First-principles data

Task: estimate the DFT (r2SCAN) result for intermetallic Ca4AuIn (P2_1/m).
Answer: mean Bader charge on calcium atoms 1.25 e, mean Bader charge on gold atoms -2.39 e and mean Bader charge on indium atoms -2.62 e

Task: estimate the DFT (r2SCAN) result for intermetallic La8CoRh2Pd (P2/m).
Answer: D(EF) 0.89 per eV per atom

Task: estimate the r2SCAN + spin-orbit coupling result for electrons in PdSe6Br2 (P-1) (remark: The undoped crystal's own electrons and holes change the coefficient by 10 μV/K or more up to 10¹⁹ per cm³ at 900 K, and the second set's often at heavier doping and lower temperature too. Those values hang on the gap, and on giving electrons and holes the same relaxation time. r2SCAN usually makes a gap too narrow. HSE06 gives these bands a gap of 1.60 eV).
Answer: largest ratio of power factor to scattering time at 300 K 24 ×10¹⁰ W/(m K² s), largest ratio of power factor to scattering time at 600 K 41 ×10¹⁰ W/(m K² s) and largest ratio of power factor to scattering time at 900 K 44 ×10¹⁰ W/(m K² s)

Task: estimate the DFT (r2SCAN) result for ScTaP (Pnma).
Answer: mean Bader charge on scandium atoms 1.47 e, mean Bader charge on tantalum atoms 0.34 e and mean Bader charge on phosphorus atoms -1.81 e

Task: estimate the DFT (r2SCAN) result for Sr3Mg6In5 (Immm).
Answer: C44 29.3 GPa, C55 22.9 GPa and C66 35.4 GPa

Q: What does DFT (r2SCAN) give for Sc2GaSn3 (I41/amd)?
A: The unit-cell parameter a is 4.155 Å, the lattice parameter c is 30.71 Å, the density is 6.461 g cm⁻³, the mean nearest-neighbor separation is 2.957 Å and the shortest interatomic distance is 2.938 Å.

Q: What does r2SCAN+rVV10 with HSE06 band edges give for RbCl(100) on top of tetragonal HfO2(001)?
A: The VBO (film relative to the substrate) is 0.44 eV and the CBO (film relative to the substrate) is 0.43 eV.

Q: What does r2SCAN+rVV10 give for SrMg2Bi2 (P-3m1)?
A: The Mg–Bi nearest-neighbor distance is 2.93 Å and the Sr–Bi nearest-neighbor distance is 3.42 Å.